We ran r²SCAN on Al3Sr2 (space group Fdd2, #43) and found that its energy above hull is 64 meV/atom, its cohesive energy is 3.10 eV/atom, its states at Fermi level is 0.65 per eV per atom, its unenhanced Sommerfeld coefficient is 7.60 mJ/(mol K²) and its density is 3.04 g/cm³.
We ran r²SCAN on PdTiZr (space group I4mm, #107) and found that its energy above hull is 24 meV/atom, its cohesive energy is 5.27 eV/atom, its states at Fermi level is 0.80 per eV per atom, its unenhanced Sommerfeld coefficient is 5.64 mJ/(mol K²) and its density is 7.55 g/cm³.
When FePt2V (space group P4/mmm, #123) is calculated with r²SCAN, the energy above hull is 11 meV/atom, the cohesive energy is 5.71 eV/atom, the states at Fermi level is 0.41 per eV per atom, the unenhanced Sommerfeld coefficient is 3.88 mJ/(mol K²), the density is 14.6 g/cm³ and the formation energy with spin-orbit coupling is -0.527 eV/atom.
We ran r2SCAN+rVV10 on AsBi2Se (space group P2/c, #13) and found that its energy above hull is 100 meV/atom, its cohesive energy is 2.82 eV/atom, its states at Fermi level is 0.43 per eV per atom, its unenhanced Sommerfeld coefficient is 4.00 mJ/(mol K²), its density is 8.68 g/cm³ and its formation energy with spin-orbit coupling is -0.073 eV/atom.
We ran r²SCAN on AuGa3La3 (space group C2/m, #12) and found that its energy above hull is 47 meV/atom, its cohesive energy is 4.15 eV/atom, its states at Fermi level is 0.56 per eV per atom, its unenhanced Sommerfeld coefficient is 9.31 mJ/(mol K²), its density is 7.46 g/cm³ and its formation energy with spin-orbit coupling is -0.770 eV/atom.
We ran PBEsol+DMFT on BaNi2P2 (space group I4/mmm, #139) (+2.4% biaxial strain in the (001) plane) and found that its electronic heat capacity coefficient γ is 8.840 mJ/(mol K²).
When amorphous Si95Al5 oxynitride with 33% N is calculated with r2SCAN+rVV10 (remark: a learned potential made the glass), the vibrational entropy at 300 K is 1.48 k_B per atom and the zero-point energy is 107 meV/atom.
When Al4MnNi5 (space group P4/mmm, #123) is calculated with r²SCAN, the energy above hull is 19 meV/atom, the cohesive energy is 4.67 eV/atom, the states at Fermi level is 0.45 per eV per atom, the unenhanced Sommerfeld coefficient is 10.7 mJ/(mol K²) and the density is 6.39 g/cm³.
We ran r²SCAN on Au2InLa3Mg3 (space group P-62m, #189) and found that its energy above hull is 39 meV/atom, its cohesive energy is 3.52 eV/atom, its states at Fermi level is 0.81 per eV per atom, its unenhanced Sommerfeld coefficient is 17.10 mJ/(mol K²), its density is 7.05 g/cm³ and its formation energy with spin-orbit coupling is -0.633 eV/atom.
We ran PBEsol+DMFT on Al2Nb (space group Cmmm, #65) and found that its electronic heat capacity coefficient γ is 3.471 mJ/(mol K²).
We ran r²SCAN on F4SrZn (space group I41/a, #88) and found that its isochoric heat capacity (50 K) is 34.2 J/(mol K), its isochoric heat capacity (100 K) is 74.4 J/(mol K), its isochoric heat capacity (200 K) is 115.8 J/(mol K), its isochoric heat capacity (298 K) is 132.0 J/(mol K), its isochoric heat capacity (600 K) is 144.6 J/(mol K) and its isochoric heat capacity (1000 K) is 147.6 J/(mol K).
We ran r²SCAN on Cu2LiSi (space group Fm-3m, #225) and found that its energy above hull is 10 meV/atom, its cohesive energy is 3.72 eV/atom, its states at Fermi level is 0.22 per eV per atom, its unenhanced Sommerfeld coefficient is 2.04 mJ/(mol K²) and its density is 5.81 g/cm³.
We ran r2SCAN, harmonic, at constant volume on Hf12TlPbGe4C6 (space group P-6) and found that its harmonic heat capacity at 298 K by r2SCAN is 514 J/(mol K).
When CCa2Ir2Si2 (space group C2/m, #12) is calculated with r²SCAN, the energy above hull is 104 meV/atom, the cohesive energy is 5.77 eV/atom, the states at Fermi level is 0.50 per eV per atom, the unenhanced Sommerfeld coefficient is 8.26 mJ/(mol K²), the density is 7.34 g/cm³ and the formation energy with spin-orbit coupling is -0.707 eV/atom.
When Al4Ca2InPt3 (space group P-4m2, #115) is calculated with r²SCAN, the energy above hull is 91 meV/atom, the cohesive energy is 4.69 eV/atom, the states at Fermi level is 0.45 per eV per atom, the unenhanced Sommerfeld coefficient is 10.6 mJ/(mol K²), the density is 7.54 g/cm³ and the formation energy with spin-orbit coupling is -0.882 eV/atom.
When F6RhTl2 (space group Fm-3m, #225) (-1% uniaxial strain along [110]) is calculated with PBEsol+DMFT, the electronic heat capacity coefficient γ is 23.706 mJ/(mol K²).
When AlTiNbO6 (space group Pc) is calculated with a learned potential, harmonic, on a structure that the potential relaxed and DFT didn't, the ratio of the lowest phonon gap's upper edge to its lower (1 if there is no gap) by a learned potential is 1.02, the zero-point energy by a learned potential is 78.4 meV per atom and the vibrational entropy at 298 K by a learned potential is 134.1 J/(mol K).
We ran PBEsol+DMFT on AgCo3TaTi (space group R3m, #160) (on the lattice of TiTaCo3Cu) and found that its electronic heat capacity coefficient γ is 20.160 mJ/(mol K²).
When AuNb4Te8 (space group R-3m) is calculated with r2SCAN+rVV10, the energy above hull is 128 meV/atom, the cohesive energy is 4.29 eV/atom, the states at Fermi level is 0.59 per eV per atom, the unenhanced Sommerfeld coefficient is 18.1 mJ/(mol K²), the density is 7.35 g/cm³ and the formation energy with spin-orbit coupling is -0.366 eV/atom.
We ran r²SCAN on Y2Ni2Zn (space group C2/c) and found that its energy above hull is 8 meV/atom, its cohesive energy is 4.22 eV/atom, its states at Fermi level is 0.61 per eV per atom, its unenhanced Sommerfeld coefficient is 7.15 mJ/(mol K²) and its density is 6.52 g/cm³.
We ran r2SCAN+rVV10 on amorphous 81TiO2·10.7Nb2O5·8.3Al2O3 (remark: a learned potential made the glass) and found that its vibrational entropy at 300 K is 2.03 k_B per atom and its zero-point energy is 76.2 meV/atom.
We ran r²SCAN on Ge4HoRh6 (space group P-6m2, #187) and found that its energy above hull is 0.0 meV/atom, its states at Fermi level is 0.35 per eV per atom, its unenhanced Sommerfeld coefficient is 8.9 mJ/(mol K²) and its density is 10.58 g/cm³.
When the (010) facet of CoSiZr (space group P21/m, #11) (5.7 Å film) is calculated with PBEsol+DMFT, the electronic heat capacity coefficient γ is 7.056 mJ/(mol K²).
We ran r²SCAN on HfInPtRh (space group I-4m2, #119) and found that its energy above hull is 49 meV/atom, its cohesive energy is 5.84 eV/atom, its states at Fermi level is 0.18 per eV per atom, its unenhanced Sommerfeld coefficient is 1.72 mJ/(mol K²), its density is 14.42 g/cm³ and its formation energy with spin-orbit coupling is -0.869 eV/atom.